- Bi4ZnMgSr2 (I-4m2, no. 119): r2SCAN+rVV10 volume of the conventional unit cell 485.4 Å³, number of formula units Z 2